DFT results

Calculations on trigonal BiMgRuO<sub>6</sub> (bismuth magnesium ruthenium oxide) (P-31c, trigonal) with r2SCAN yield a Curie-Weiss temperature θ<sub>CW</sub> of -576 K.